DFT results

HfNbCN (space group P3m1) was studied in PBE+SOC, where its DOS near E_F (about ±0.2 eV) equals 0.172 states/eV per atom and its ⟨v_F⟩ equals 4.679 10⁵ m/s.
face-centered cubic Pd was studied in AM05, where its DOS near E_F (about ±0.2 eV) equals 2.116 states/eV per atom, its ⟨v_F⟩ equals 2.960 10⁵ m/s, its orientationally averaged unscreened plasma frequency equals 7.504 eV and its bulk resistivity × MFP, directional mean equals 4.039 10⁻¹⁶ Ω m². Experiment gives it a plasma energy of 6.5 eV (crystalline, Drude range up to 0.16 eV, damping 0.16 eV, optical).
Within DFT-r2SCAN, B2 LaIn is found to have a DOS near E_F (about ±0.2 eV) of 0.462 states/eV per atom and a ⟨v_F⟩ of 4.192 10⁵ m/s.
Within DFT-r2SCAN, FeSi-type PtAl (remark: doubtful) is found to have a DOS near E_F (about ±0.2 eV) of 0.158 states/eV per atom.
Within rSCAN, fluorite-type LaH2 is found to have a DOS near E_F (about ±0.2 eV) of 0.303 states/eV per atom and a ⟨v_F⟩ of 5.338 10⁵ m/s.
Within DFT-r2SCAN, L12 LaPd3 (space group Pm-3m) is found to have a DOS near E_F (about ±0.2 eV) of 0.226 states/eV per atom, an orientationally averaged unscreened plasma frequency of 4.620 eV and a bulk resistivity × MFP, directional mean of 18.97 10⁻¹⁶ Ω m².
Within PW91, CuAl4 (010) (space group Immm) (d_slab = 7.7 Å) (remark: doubtful) is found to have a DOS near E_F (about ±0.2 eV) of 0.387 states/eV per atom.
Within PBE+SOC, purple plague (AuAl2) (biaxial ε_∥ = -0.8%, (110) plane) is found to have a DOS near E_F (about ±0.2 eV) of 0.282 states/eV per atom and a ⟨v_F⟩ of 10.29 10⁵ m/s.
Within DFT-r2SCAN, TaNbC (space group P3m1) is found to have a DOS near E_F (about ±0.2 eV) of 0.246 states/eV per atom, a G_VRH of 134.0 GPa, a Young's modulus (Voigt–Reuss–Hill average) of 341.5 GPa, a single-crystal elastic constant C11 of 460.9 GPa, a single-crystal elastic constant C12 of 161.2 GPa and a single-crystal elastic constant C13 of 133.8 GPa.
Within AM05, α-Ca is found to have a DOS near E_F (about ±0.2 eV) of 1.258 states/eV per atom, a ⟨v_F⟩ of 3.635 10⁵ m/s, a G_VRH of 8.49 GPa, a Young's modulus (Voigt–Reuss–Hill average) of 21.96 GPa, a single-crystal elastic constant C11 of 22.60 GPa and a single-crystal elastic constant C12 of 15.22 GPa. Experiment gives Ca (Fm-3m) a shear modulus of 7.4 GPa (fcc), a Young's modulus of 19.6 GPa (α (Cu type, fcc), 348 K), a C11 of 22.8 GPa (single crystal) and a C12 of 16 GPa (single crystal).
Within DFT-PBEsol, NbRu2Ta (space group Fm-3m) is found to have a DOS near E_F (about ±0.2 eV) of 1.565 states/eV per atom and a ⟨v_F⟩ of 3.010 10⁵ m/s.
Within DFT-PBE, TiNb2C (space group P63/mmc) is found to have a DOS near E_F (about ±0.2 eV) of 1.129 states/eV per atom.
Within DFT (LDA), AlB2-type ZrB2 (space group P6/mmm) (at 5 GPa) is found to have a DOS near E_F (about ±0.2 eV) of 0.100 states/eV per atom.
Ru3Pt (space group P-6m2) was studied in DFT-PBEsol, where its DOS near E_F (about ±0.2 eV) equals 0.800 states/eV per atom, its ⟨v_F⟩ equals 5.078 10⁵ m/s, its orientationally averaged unscreened plasma frequency equals 6.809 eV, its ab-plane unscreened plasma frequency equals 7.546 eV, its Drude plasma energy ħω_p along the c axis equals 5.022 eV and its bulk resistivity × MFP, directional mean equals 6.290 10⁻¹⁶ Ω m².
B2 LuMg (space group Pm-3m) was studied in LDA+SOC, where its DOS near E_F (about ±0.2 eV) equals 1.157 states/eV per atom and its ⟨v_F⟩ equals 3.451 10⁵ m/s.
Within DFT (LDA), HfTiGe2Si2 (space group C2) is found to have a DOS near E_F (about ±0.2 eV) of 0.339 states/eV per atom.